Simulation summary

At the MACE-MPA-0 (machine-learned potential) level, orthorhombic AlGa in Amm2, No. 38 shows a cell volume V (12 atoms) of 217.8 Å³.
At the SevenNet-l3i5+D3(BJ) (machine-learned potential) level, tetragonal CaPbTi₂O₆ in P4mm, No. 99 shows a volume of the unit cell of 122.5 Å³, a number of atoms in the cell of 10 and a volume per atom of 12.25 Å³.
According to B3LYP, Sm2O3 in C2/m has a volume of the unit cell (30 atoms) of 462.3 Å³.
According to PBE, tetragonal YCoGa₅ in P4/mmm, No. 123 has a unit-cell volume of 122.1 Å³ and a number of atoms in the cell of 7.
At the PBE level, CsCl-type TiCo shows a conventional cell volume of 26.49 Å³, a number of formula units Z of 1 and a volume per atom of 13.24 Å³.
At the LDA level, Sn2PbSi in P3m1 shows a volume of the conventional unit cell of 241.3 Å³ and a number of formula units Z of 2.
At the PBE+D3(BJ) level, monoclinic Nb₃MoS₅Se₃ in Pm, No. 6 shows a cell volume (12 atoms) of 230.4 Å³ and a volume per atom of 19.20 Å³.
According to AM05, hexagonal TiCuIn in P6₃/mmc, No. 194 has a volume of the unit cell of 97.10 Å³ and a number of atoms in the cell of 6.